First-principles data

Cs2MoBr4Cl2 (C2/m) by HSE06 → sizes of the largest moments within atomic spheres (Mo) 1.40 μB
monoclinic OsNaOCl4 (C2/m), 2D sheet, 1 ML by r2SCAN+D3(BJ) (remark: doubtful) → work function 7.08 eV
triclinic C12H12N2O3 (P-1) by r2SCAN+rVV10 → elastic constant (C11) 42.1 GPa, elastic constant (C12) 11.2 GPa, elastic constant (C13) 15.5 GPa, elastic constant (C22) 16.2 GPa, elastic constant (C23) 7.9 GPa, elastic constant (C33) 38.2 GPa
monoclinic Ga2Cu4Y2Ca (C2/m) by r2SCAN → field gradient Vzz (Ca) -2.38 ×10²¹ V/m², field gradient's asymmetry (Ca) 0.09, quadrupole coupling size (Ca) 2.34 MHz, highest NQR line (Ca) 0.502 MHz, field gradient Vzz (Y) 4.31 ×10²¹ V/m², field gradient's asymmetry (Y) 0.65
orthorhombic MnZnF4 (Pnc2) by r2SCAN+U and HSE06 → largest shear thickness coupling k2 5.5 %, largest clamped film e31f 0.33 C/m², largest harvesting figure 1.5 GPa
trigonal Bi2SrRa3O9 (P-3m1) by r2SCAN → nearest neighbours (Bi–O) 2.04 Å, nearest neighbours (Sr–O) 2.37 Å, nearest neighbours (Ra–O) 3.05 Å
tetragonal RhNi2Fe (I4/mmm) by r2SCAN → energy of formation -0.12 eV/atom
MnHC2O3 (P21/c) by r2SCAN → bulk modulus 52 GPa